DFT results

W₃MoZrHf in R3m, #160 by PBE → unit cell volume (hexagonal axes) 332.7 Å³, number of atoms in the cell 18
U3Fe2Ge7 in Cmmm by r2SCAN → unit cell volume 444.7 Å³, number of atoms in the cell 24, volume per atom 18.53 Å³
Ni₃GeTe₂ in P6₃/mmc, #194 by r2SCAN+D3(BJ) → unit cell volume (12 atoms) 214.4 Å³
Mg2STe in P-4m2 by rev-vdW-DF2 → volume of the conventional unit cell 111.2 Å³, number of formula units Z 1, volume per atom 27.79 Å³
MnV₃B₈ in P6/mmm, #191 by r2SCAN → unit cell volume (Z = 1) 93.96 Å³
TiCdTl₂O₄ in I4̄, #82 by HSE06 → unit cell volume 300.0 Å³, number of atoms in the cell 16
Sr₆N₂BiSb in Fm3̄m, #225 by r2SCAN → cell volume V 1133 Å³, number of atoms in the cell 40
Ta3NbN2 in P3m1 by r2SCAN → conventional cell volume 80.55 Å³, number of formula units Z 1
AlCu₂Pt in R3̄m, #166 by PET-OMat-S (machine-learned potential) → unit cell volume (hexagonal axes, Z = 3) 164.1 Å³
SnNb₄C₂P in P6̄m2, #187 by PET-MAD-S 1.6 (machine-learned potential) → unit cell volume 118.8 Å³, number of atoms in the cell 8
MoSTe in R3m, #160 by PET-OMAD-S+D3(BJ) (machine-learned potential) → unit-cell volume (hexagonal axes) 171.0 Å³, number of atoms in the cell 9
rocksalt indium(III) arsenide by LDA → conventional cell volume (Z = 4) 175.4 Å³